DFT results

C₄₂H₂₄N₄ (P1̄) | r2SCAN+rVV10 | DOS effective mass md* of the conduction band 3.3 mₑ | conduction-band effective DOS at 300 K 1.5e+20 cm⁻³ | energy separation between the two lowest conduction bands 1.20 eV | mh 1.9 mₑ | valence band DOS mass 4.0 mₑ | effective density of states for holes at T = 300 K 2e+20 cm⁻³
AuPClF₃ (Pnma) | r2SCAN+rVV10 | DOS effective mass md* of the conduction band 1.6 mₑ | conduction-band effective DOS at 300 K 4.9e+19 cm⁻³ | energy separation between the two lowest conduction bands 0.00 eV | mh 1.2 mₑ | valence band DOS mass 2.7 mₑ | effective density of states for holes at T = 300 K 1.1e+20 cm⁻³
Na6RhF12 (P-1) | r2SCAN | DOS effective mass md* of the conduction band 14 mₑ | conduction-band effective DOS at 300 K 1.3e+21 cm⁻³ | energy separation to the next conduction band of the same spin 0.00 eV | energy separation to the opposite-spin conduction band minimum 2.36 eV | mh 13 mₑ | valence band DOS mass 11 mₑ
NaScSi₂O₆ (C2/c) | r2SCAN | DOS effective mass md* of the conduction band 9.3 mₑ | conduction-band effective DOS at 300 K 7.1e+20 cm⁻³ | energy separation between the two lowest conduction bands 0.00 eV | mh 2.4 mₑ | valence band DOS mass 2.3 mₑ | effective density of states for holes at T = 300 K 9e+19 cm⁻³
Ba₂MnP₂ (Ibam) | r2SCAN+rVV10 | DOS effective mass md* of the conduction band 0.53 mₑ | conduction-band effective DOS at 300 K 9.7e+18 cm⁻³ | energy separation to the next conduction band of the same spin 0.16 eV | mh 1.7 mₑ | valence band DOS mass 4.2 mₑ | effective density of states for holes at T = 300 K 2.1e+20 cm⁻³
Sr₂CrCl₆ (P2₁/c) | r2SCAN+U+rVV10 | DOS effective mass md* of the conduction band 9.8 mₑ | conduction-band effective DOS at 300 K 7.7e+20 cm⁻³ | energy separation to the next conduction band of the same spin 0.00 eV | energy separation to the opposite-spin conduction band minimum 1.67 eV | mh 25 mₑ | valence band DOS mass 8.9 mₑ
Cs₂NaCrCl₆ (Fm3̄m) | r2SCAN+U+rVV10 | DOS effective mass md* of the conduction band 2.0 mₑ | conduction-band effective DOS at 300 K 7.3e+19 cm⁻³ | energy separation to the next conduction band of the same spin 0.17 eV | mh 3.1 mₑ | valence band DOS mass 8.3 mₑ | effective density of states for holes at T = 300 K 6e+20 cm⁻³
RbLiHgF₆ (P312) | r2SCAN | DOS effective mass md* of the conduction band 7.4 mₑ | conduction-band effective DOS at 300 K 5.1e+20 cm⁻³ | energy separation to the next conduction band of the same spin 0.08 eV | energy separation to the opposite-spin conduction band minimum 4.42 eV | mh 24 mₑ | valence band DOS mass 17 mₑ
C₆H₅O₃N (P2₁) | r2SCAN+rVV10 | DOS effective mass md* of the conduction band 3.3 mₑ | conduction-band effective DOS at 300 K 1.5e+20 cm⁻³ | energy separation between the two lowest conduction bands 0.06 eV | mh 4.5 mₑ | valence band DOS mass 5.1 mₑ | effective density of states for holes at T = 300 K 2.9e+20 cm⁻³
MgTaOsAl (F-43m) | r2SCAN | DOS effective mass md* of the conduction band 0.80 mₑ | conduction-band effective DOS at 300 K 1.8e+19 cm⁻³ | energy separation between the two lowest conduction bands 1.18 eV | mh 0.57 mₑ | valence band DOS mass 2.5 mₑ | effective density of states for holes at T = 300 K 9.7e+19 cm⁻³
RbIn(SO4)2 (C2/m) | r2SCAN | DOS effective mass md* of the conduction band 0.77 mₑ | conduction-band effective DOS at 300 K 1.7e+19 cm⁻³ | energy separation between the two lowest conduction bands 2.50 eV | mh 4.7 mₑ | valence band DOS mass 5.0 mₑ | effective density of states for holes at T = 300 K 2.8e+20 cm⁻³
Eu₂CuGe₄O₁₂ (P1̄) | r2SCAN | DOS effective mass md* of the conduction band 16 mₑ | conduction-band effective DOS at 300 K 1.6e+21 cm⁻³ | energy separation to the next conduction band of the same spin 0.05 eV | energy separation to the opposite-spin conduction band minimum 1.50 eV | mh 4.3 mₑ | valence band DOS mass 4.6 mₑ
LaAuN (I4/mmm) | r2SCAN | DOS effective mass md* of the conduction band 1.1 mₑ | conduction-band effective DOS at 300 K 2.9e+19 cm⁻³ | energy separation between the two lowest conduction bands 1.34 eV | mh 0.35 mₑ | valence band DOS mass 1.0 mₑ | effective density of states for holes at T = 300 K 2.6e+19 cm⁻³
AlSbO4 (Pnc2) | r2SCAN | DOS effective mass md* of the conduction band 0.33 mₑ | conduction-band effective DOS at 300 K 4.9e+18 cm⁻³ | energy separation between the two lowest conduction bands 3.20 eV | mh 2.7 mₑ | valence band DOS mass 4.7 mₑ | effective density of states for holes at T = 300 K 2.6e+20 cm⁻³
KHoSiS₄ (P2₁) | r2SCAN | DOS effective mass md* of the conduction band 2.3 mₑ | conduction-band effective DOS at 300 K 8.8e+19 cm⁻³ | energy separation between the two lowest conduction bands 0.38 eV | mh 2.0 mₑ | valence band DOS mass 3.7 mₑ | effective density of states for holes at T = 300 K 1.8e+20 cm⁻³
C₇H₁₅NO₅ (P2₁) | r2SCAN+rVV10 | DOS effective mass md* of the conduction band 4.5 mₑ | conduction-band effective DOS at 300 K 2.4e+20 cm⁻³ | energy separation between the two lowest conduction bands 0.04 eV | valence band DOS mass 28 mₑ | effective density of states for holes at T = 300 K 3.6e+21 cm⁻³ | splitting of the top two valence bands 0.00 eV
Cs₂MnZrS₄ (Fddd) | r2SCAN+rVV10 | DOS effective mass md* of the conduction band 3.9 mₑ | conduction-band effective DOS at 300 K 1.9e+20 cm⁻³ | energy separation to the next conduction band of the same spin 0.00 eV | mh 3.7 mₑ | valence band DOS mass 7.5 mₑ | effective density of states for holes at T = 300 K 5.1e+20 cm⁻³
ordered Zr₀.₅Ti₀.₅O₂ (C2/m) | r2SCAN | DOS effective mass md* of the conduction band 4.8 mₑ | conduction-band effective DOS at 300 K 2.6e+20 cm⁻³ | energy separation between the two lowest conduction bands 0.06 eV | mh 4.3 mₑ | valence band DOS mass 6.6 mₑ | effective density of states for holes at T = 300 K 4.2e+20 cm⁻³
Ba₄GdSbO₈ (Cmmm) | r2SCAN | DOS effective mass md* of the conduction band 0.57 mₑ | conduction-band effective DOS at 300 K 1.1e+19 cm⁻³ | energy separation to the next conduction band of the same spin 0.67 eV | energy separation to the opposite-spin conduction band minimum 0.00 eV | mh 5.0 mₑ | valence band DOS mass 3.4 mₑ
Li₄PaSe₄ (C2/m) | r2SCAN | DOS effective mass md* of the conduction band 12 mₑ | conduction-band effective DOS at 300 K 1.1e+21 cm⁻³ | energy separation to the next conduction band of the same spin 0.15 eV | valence band DOS mass 24 mₑ | effective density of states for holes at T = 300 K 3e+21 cm⁻³ | VB1–VB2 splitting in the spin channel of the VBM 1.67 eV
Ca₁₀AlTi₈TaSi₁₀O₅₀ (P1̄) | r2SCAN | DOS effective mass md* of the conduction band 3.2 mₑ | conduction-band effective DOS at 300 K 1.5e+20 cm⁻³ | energy separation between the two lowest conduction bands 0.00 eV | mh 3.8 mₑ | valence band DOS mass 2.7 mₑ | effective density of states for holes at T = 300 K 1.1e+20 cm⁻³
K2Th(AsO4)2 (P21/c) | r2SCAN | DOS effective mass md* of the conduction band 0.56 mₑ | conduction-band effective DOS at 300 K 1e+19 cm⁻³ | energy separation between the two lowest conduction bands 0.64 eV | mh 19 mₑ | valence band DOS mass 20 mₑ | effective density of states for holes at T = 300 K 2.3e+21 cm⁻³
K₂LaP₂S₇ (P2₁/c) | r2SCAN+rVV10 | DOS effective mass md* of the conduction band 2.1 mₑ | conduction-band effective DOS at 300 K 7.8e+19 cm⁻³ | energy separation between the two lowest conduction bands 0.00 eV | mh 2.1 mₑ | valence band DOS mass 3.5 mₑ | effective density of states for holes at T = 300 K 1.7e+20 cm⁻³
RbTlCo₂Br₈ (P1̄) | r2SCAN+U+rVV10 | DOS effective mass md* of the conduction band 8.2 mₑ | conduction-band effective DOS at 300 K 5.9e+20 cm⁻³ | energy separation to the next conduction band of the same spin 0.00 eV | mh 3.6 mₑ | valence band DOS mass 5.6 mₑ | effective density of states for holes at T = 300 K 3.3e+20 cm⁻³
Na2MnSe2S (C2/m) | r2SCAN | DOS effective mass md* of the conduction band 4.0 mₑ | conduction-band effective DOS at 300 K 2e+20 cm⁻³ | energy separation to the next conduction band of the same spin 0.00 eV | mh 0.95 mₑ | valence band DOS mass 1.3 mₑ | effective density of states for holes at T = 300 K 3.9e+19 cm⁻³
PbCoF₄ (I4₁/a) | r2SCAN+U | DOS effective mass md* of the conduction band 5.8 mₑ | conduction-band effective DOS at 300 K 3.5e+20 cm⁻³ | energy separation to the next conduction band of the same spin 0.20 eV | mh 3.2 mₑ | valence band DOS mass 3.5 mₑ | effective density of states for holes at T = 300 K 1.6e+20 cm⁻³
Tl₂ErBr₅ (C2/c) | r2SCAN+rVV10 | DOS effective mass md* of the conduction band 1.5 mₑ | conduction-band effective DOS at 300 K 4.6e+19 cm⁻³ | energy separation between the two lowest conduction bands 0.25 eV | mh 2.9 mₑ | valence band DOS mass 7.0 mₑ | effective density of states for holes at T = 300 K 4.6e+20 cm⁻³
LiSrRhF6 (P312) | r2SCAN | DOS effective mass md* of the conduction band 17 mₑ | conduction-band effective DOS at 300 K 1.7e+21 cm⁻³ | energy separation between the two lowest conduction bands 0.04 eV | mh 39 mₑ | valence band DOS mass 35 mₑ | effective density of states for holes at T = 300 K 5.2e+21 cm⁻³
Cs₃AgSi₄ (Pmmn) | r2SCAN | DOS effective mass md* of the conduction band 1.1 mₑ | conduction-band effective DOS at 300 K 2.8e+19 cm⁻³ | energy separation between the two lowest conduction bands 0.00 eV | mh 0.53 mₑ | valence band DOS mass 4.0 mₑ | effective density of states for holes at T = 300 K 2e+20 cm⁻³
ZrSnO₄ (C2/c) | r2SCAN | DOS effective mass md* of the conduction band 0.77 mₑ | conduction-band effective DOS at 300 K 1.7e+19 cm⁻³ | energy separation between the two lowest conduction bands 0.20 eV | mh 3.0 mₑ | valence band DOS mass 4.0 mₑ | effective density of states for holes at T = 300 K 2e+20 cm⁻³
LiCa₂YSe₄ (P2/m) | r2SCAN | DOS effective mass md* of the conduction band 0.68 mₑ | conduction-band effective DOS at 300 K 1.4e+19 cm⁻³ | energy separation between the two lowest conduction bands 1.77 eV | mh 0.93 mₑ | valence band DOS mass 1.5 mₑ | effective density of states for holes at T = 300 K 4.7e+19 cm⁻³
Na₃VBr₆ (C2) | r2SCAN+U+rVV10 | DOS effective mass md* of the conduction band 3.5 mₑ | conduction-band effective DOS at 300 K 1.7e+20 cm⁻³ | energy separation to the next conduction band of the same spin 1.24 eV | energy separation to the opposite-spin conduction band minimum 1.28 eV | mh 4.4 mₑ | valence band DOS mass 3.2 mₑ